Computed values

r2SCAN+rVV10 gives VOF3 (Pca21) a hole mass (along c) of 3.1 m_e, a hole mass (along b) of 8.7 m_e and a hole mass (along a) of 19 m_e.